[HSE06] Ca3SbO6 (C2/m): sizes of the largest moments within atomic spheres (O) = 0.39 μB
[r2SCAN] HfBi (Cmcm): colour CIELAB (L*) = 76, colour CIELAB (a*) = 0.00, colour CIELAB (b*) = 3, colour CIELAB (C*) = 3
[r2SCAN] MgPd2Bi (Fm-3m): absorption of a small sphere in water (400 to 700 nm) = 15 μm²/μm³, absorption of a small sphere in water (700 to 1350 nm) = 6.9 μm²/μm³
[HSE06] Hf3VRh4 (I4/mmm), on the lattice of Nb3VRh4: computed band gap = 0.00 eV
[PBEsol] Y2ScBiS6 (C2/m): volume = 21.7 Å³/atom
[r2SCAN with HSE06 band edges] BaAu2O4 (I41/a), Au on the Ba site (AuBa) (remark: further charges may be stable): unpaired electrons (charge 0) = 1, unpaired electrons (charge -1) = 0.00
[r2SCAN] Cu2C2N3H2Br2 (C2/c): electron mass (at 20° from the normal to the ab plane) = 8.7 m_e, electron mass (along b) = 23 m_e, electron mass (along [10−1]) = 26 m_e
[r2SCAN] CoPSe (P21/c): electron effective mass = 0.73 m_e
[r2SCAN+rVV10] NaC10NF14 (P-1): gap slope with pressure = 45.9 meV/GPa, computed gap slope with log volume = -0.71 eV, computed least direct gap slope with log volume = -0.79 eV, hydrostatic bulk modulus = 15.5 GPa
[HSE06] K2TlScF6 (R-3): computed band gap = 6.08 eV
[LDA] CdZn2S3 (P31m) (remark: doubtful: it includes the strain energy of another functional's geometry): formation energy = -0.80 eV/atom
[r2SCAN] SrPd2Sn2 (C2/m): bulk modulus = 70 GPa
[r2SCAN] SrSc4Pt5 (P4/mmm): field gradient Vzz (Sr) = -9.19 ×10²¹ V/m², field gradient's asymmetry (Sr) = 0.00, quadrupole coupling size (Sr) = 67.8 MHz, highest NQR line (Sr) = 11.3 MHz
[r2SCAN+rVV10] tetragonal CuInS2 (110)/tetragonal CdZnTe2 (100) [zincblende (110)] interface: shortest distance across = 2.64 Å
[r2SCAN] Ba2SrTeO6 (Fm-3m): electrons per atom (filled shells, Ba 5p) = 5.9, band centre from the valence band top (filled shells, Ba 5p) = -11.05 eV, electrons per atom (filled shells, Te 5s) = 0.7, band centre from the valence band top (filled shells, Te 5s) = -8.39 eV, electrons per atom (filled shells, Te 5p) = 1.2, band centre from the valence band top (filled shells, Te 5p) = -4.55 eV
[r2SCAN+rVV10] CsLaTeS (R3m): energy above hull = 27 meV/atom, cohesive energy = 4.60 eV/atom, density = 4.82 g/cm³, formation energy with spin-orbit coupling = -1.949 eV/atom
[r2SCAN+rVV10 with HSE06 band edges] trigonal Ta2C (0001) contact to zircon-type HfSiO4 (101) (remark: this method failed a lab check: a barrier's change between two metals on one substrate): electron barrier = 3.01 eV, hole barrier = 4.28 eV
[r2SCAN+rVV10 shifted to the HSE06 gap] V2O3(SeO3)2 (P21/c): refractive index at 589 nm (at 36° from c) = 2.15, refractive index at 589 nm (along b) = 2.27, refractive index at 589 nm (at 47° from a) = 2.36
[r2SCAN] Co10GaB3 (Fm-3m): field gradient Vzz (Ga) = 0.00 ×10²¹ V/m², field gradient Vzz (B) = 0.21 ×10²¹ V/m², field gradient's asymmetry (B) = 0.00, quadrupole coupling size (B) = 0.206 MHz, highest NQR line (B) = 0.103 MHz
[r2SCAN] LiGdCl4(001) slab (I41/a), top layer 2 Cl, then LiGd: moment within spheres of topmost atoms (Gd) = 6.94 μB
[r2SCAN] LiLaTl2 (Fm-3m): unscreened plasma energy of free electrons = 4.95 eV, lowest plasmon = 10.87 eV, plasmonic quality −ε1/ε2 at 633 nm = 0.55, sunlight absorbed by an opaque piece = 34 %, daylight through a 10 nm film = 28 %, mean interband ε2 from 800 to 2500 nm = 37
[HSE06 + spin-orbit coupling] Ba2SrIn2As4 (C2/m), mobile electrons: Seebeck coefficient at 600 K (doping 1e+18 per cm³) = -544 μV/K, Seebeck coefficient at 600 K (doping 1e+19 per cm³) = -351 μV/K, Seebeck coefficient at 600 K (doping 1e+20 per cm³) = -175 μV/K, Seebeck coefficient at 600 K (doping 1e+21 per cm³) = -28 μV/K
[r2SCAN] TiNbC2 (R-3m): root-mean-square Fermi velocity = 6.84 10⁵ m/s, plasma frequency along a = 5.80 eV, plasma frequency along b = 5.80 eV, plasma frequency along c = 6.03 eV
[r2SCAN] Ti5RuZn4 (P4/mmm): volume = 15.1 Å³/atom
[r2SCAN+rVV10 shifted to the HSE06 gap] SrIBr2 (C2/m): computed onset above band gap = 0.42 eV, onset of direct absorption at 10 per μm = 3.41 eV, direct absorption at 589 nm = 0.00 per μm, efficiency of an ideal solar cell 0.5 μm thick by direct absorption = 2.9 %
[r2SCAN] V5Sn (Cmmm): log moment slope with log volume = 7.44, hydrostatic bulk modulus = 143 GPa
[HSE06] K3Sr2Ca2Bi3F20 (Amm2): computed least direct gap = 5.97 eV
[r2SCAN] LuNi2Al3 (P6/mmm): states at the Fermi level = 0.37 per eV per atom
[r2SCAN] MgP4(001) slab (P21/c), top layer P, then 2 P, from the bulk band edges: surface ionization energy = 5.35 eV
[r2SCAN+U] Na5V7O14 (P1): energy above hull = 17 meV/atom, density = 3.99 g/cm³
[r2SCAN] La3Pt4Zn4 (Immm) (remark: without LO-TO splitting): highest zone-center phonon = 191 cm-1
[r2SCAN] Mg4MoRh5 (P4/mmm): absorption of a small sphere in water (400 to 700 nm) = 18 μm²/μm³, absorption of a small sphere in water (700 to 1350 nm) = 5.0 μm²/μm³